Computed values

According to HSE06, Ni2FeO4 (Fd-3m) has a calculated band gap of 0.00 eV. Experiment gives As2O3 (phase not stated) a band gap of 4.0 eV (approximate value). According to HSE06, arsenic trioxide (P31c) has a calculated band gap of 4.09 eV. Measurements on Ta3Rh (Pm-3n) find a band gap of 0 eV (A15, a metal, no gap). At the r2SCAN-L level, Ta3Rh (Pm-3n) shows a calculated band gap of 0.00 eV. At the PBEsol level, the (001) surface of MgPd2As (Cmcm) (3.6 Å film) shows a calculated band gap of 0.00 eV. At the OFR2 level, La3SnO (Pm-3m) (-0.8% biaxial strain in the (001) plane) shows a calculated band gap of 0.00 eV. According to HSEsol, Ta2AuZn (P4/mmm) has a calculated band gap of 0.00 eV. At the HSE06 level, CeCuInS3 (Cmcm) shows a calculated band gap of 1.02 eV. According to HISS, Ga6AlSb7 (I-4m2) has a calculated band gap of 1.20 eV. At the HSE06 level, Fe2TcCl8 (C2/m) shows a calculated band gap of 1.64 eV. At the HSE06 level, the (100) Si7C surface (I-42m) (5.2 Å film) shows a calculated band gap of 0.45 eV. At the GW (G0W0 from r2SCAN) level, BaCa6O(PO4)4 (R-3m) shows a calculated band gap of 7.21 eV. At the LC-ωPBE level, C10H8N2S2 (P21/c) (at 1.5 GPa) shows a calculated band gap of 8.30 eV. At the HSE06 level, CsCdInAs2 (C2/m) shows a calculated band gap of 0.87 eV. According to HSE06, the (110) IrCoGa2 surface (P4/mmm) (6.3 Å film) has a calculated band gap of 0.00 eV. At the HSE06 level, CsRbReO4 (I-4) shows a calculated band gap of 2.24 eV. According to HISS, FeCoRuGe (R3m) has a calculated band gap of 0.00 eV.